{"compound": "Ca₇Pd₃", "space_group": "P6₃mc, No. 186", "method": "r2SCAN meta-GGA", "E above hull [meV per atom]": 19, "E_coh [eV per atom]": 3.17, "DOS at the Fermi level [per eV per atom]": 0.61, "band-structure Sommerfeld coefficient γ_band [mJ/(mol K²)]": 14.3, "density ρ [g/cc]": 3.37}
{"compound": "Sc₂CoIr", "space_group": "Fm3̄m, No. 225", "method": "r2SCAN meta-GGA", "E above hull [meV per atom]": 0.0, "E_coh [eV per atom]": 5.74, "DOS at the Fermi level [per eV per atom]": 0.27, "band-structure Sommerfeld coefficient γ_band [mJ/(mol K²)]": 2.52, "density ρ [g/cc]": 8.77, "ΔE_f with SOC [eV per atom]": -0.753}
{"compound": "La2PdGe3", "space_group": "Pmm2", "method": "r2SCAN meta-GGA", "E above hull [meV per atom]": 27, "E_coh [eV per atom]": 4.89, "DOS at the Fermi level [per eV per atom]": 0.32, "band-structure Sommerfeld coefficient γ_band [mJ/(mol K²)]": 4.44, "density ρ [g/cc]": 7.16}
{"compound": "Zr₅Ga₂Bi₂", "space_group": "Cmce, No. 64", "method": "r2SCAN meta-GGA", "E above hull [meV per atom]": 2, "E_coh [eV per atom]": 4.91, "DOS at the Fermi level [per eV per atom]": 0.70, "band-structure Sommerfeld coefficient γ_band [mJ/(mol K²)]": 14.85, "density ρ [g/cc]": 8.34, "ΔE_f with SOC [eV per atom]": -0.600}
{"compound": "Mg5RhAu2", "space_group": "Pbam", "method": "r2SCAN meta-GGA", "E above hull [meV per atom]": 26, "E_coh [eV per atom]": 3.10, "DOS at the Fermi level [per eV per atom]": 0.28, "band-structure Sommerfeld coefficient γ_band [mJ/(mol K²)]": 5.28, "density ρ [g/cc]": 7.37, "ΔE_f with SOC [eV per atom]": -0.499}
{"compound": "Rb₃Sc₂PaS₆", "space_group": "C2/m, No. 12", "method": "r²SCAN+rVV10", "E above hull [meV per atom]": 29, "E_coh [eV per atom]": 4.93, "DOS at the Fermi level [per eV per atom]": 0.45, "band-structure Sommerfeld coefficient γ_band [mJ/(mol K²)]": 12.8, "density ρ [g/cc]": 4.23, "ΔE_f with SOC [eV per atom]": -1.908}
{"compound": "Y₃ZnTe₂", "space_group": "Immm, No. 71", "method": "r²SCAN+rVV10", "E above hull [meV per atom]": 52, "E_coh [eV per atom]": 4.44, "DOS at the Fermi level [per eV per atom]": 0.49, "band-structure Sommerfeld coefficient γ_band [mJ/(mol K²)]": 6.90, "density ρ [g/cc]": 5.86, "ΔE_f with SOC [eV per atom]": -1.148}
{"compound": "LaAu6In2", "space_group": "Immm", "method": "r2SCAN meta-GGA", "E above hull [meV per atom]": 109, "E_coh [eV per atom]": 3.65, "DOS at the Fermi level [per eV per atom]": 0.33, "band-structure Sommerfeld coefficient γ_band [mJ/(mol K²)]": 7.02, "density ρ [g/cc]": 12.94, "ΔE_f with SOC [eV per atom]": -0.403}